Computed values

At the GGA-PBEsol level, calcium palladium silicide (CaPd2Si2) (I4/mmm) (on the lattice of CaNi2Si2) shows a density of states within about 0.2 eV of the Fermi level of 0.531 states/eV per atom, a Drude plasma energy (mean over directions) of 4.819 eV, a Drude plasma energy (in the basal plane) of 4.512 eV, a Drude plasma energy (along c) of 5.380 eV, a resistivity times mean free path, ρλ (mean over directions) of 11.45 10⁻¹⁶ Ω m² and a resistivity times mean free path, ρλ (in the basal plane) of 11.92 10⁻¹⁶ Ω m². At the DFT-LDA level, Co2HfSi2 (I4/mmm) shows a density of states within about 0.2 eV of the Fermi level of 0.503 states/eV per atom.